DFT results

Formula  Space group  Case  Functional  Result
PtU2C2  I4/mmm  (101)-oriented surface, top layer U, then C  r2SCAN  moment within spheres of topmost atoms (U) 1.85 μB
WHfMn2O8  Cmmm  (010)-oriented surface, top layer 2 O, then Mn2HfWO4  r²SCAN+U  moment within spheres of topmost atoms (Mn) 3.33 μB
A-type gadolinia  -  (01-11)-oriented surface, top layer O, then Gd  r2SCAN  moment within spheres of topmost atoms (Gd) 6.83 μB
lithium cerium tetraphosphate  C2/c  (20-1)-oriented surface, top layer O, then O and P  r²SCAN+U  moment within spheres of topmost atoms (Ce) 0.94 μB
Zr2CoH5  P4/ncc  (100) surface, ending in H over Zr  r2SCAN  moment within spheres of topmost atoms (Co) 0.95 μB
NbMnO4  C2/m  (010)-oriented surface, top layer NbMnO4, then NbMnO4  r²SCAN+U  moment within spheres of topmost atoms (Mn) 3.26 μB
VNaSi2O6  C2/c  (11-1)-oriented surface, top layer NaO, then Si  r²SCAN+U  moment within spheres of topmost atoms (V) 1.49 μB
SnAu2Gd2  P4/mbm  (110)-oriented surface, top layer half a layer of Sn, then Gd  r2SCAN  moment within spheres of topmost atoms (Gd) 7.13 μB
MnCuLaSe3  P21/m  (101)-oriented surface, top layer Se, then Mn  r2SCAN  moment within spheres of topmost atoms (Mn) 4.10 μB